Computed values

Ta$_3$B$_4$ deposited on ZnTe(110) by r²SCAN -> interface energy 1.98 J/m²
RuGa deposited on diamond(100) by r²SCAN -> interface energy 3.61 J/m²
Y$_3$Si$_5$ deposited on Ge(100) by r²SCAN -> interface energy -0.02 J/m²
Al on diamond(110) by r²SCAN -> interface energy 2.98 J/m²